## hafnium molybdenum telluride (HfMoTe₄) [Pmn2₁]
r²SCAN+D4 results
unit cell volume (12 atoms): 353.4 Å³

## nickel copper antimonide (NiCu₈Sb₃) [I4̄m2]
DFT (PBE) results
unit cell volume: 362.7 Å³
number of formula units Z: 2

## Cs6Ni3As2P4 [Cmcm]
r2SCAN meta-GGA results
unit cell volume: 1855 Å³
number of atoms in the cell: 60

## Ga₆AlN₂Sb₅ [Cm]
PET-OMat-S (machine-learned potential) results
unit cell volume (28 atoms): 659.4 Å³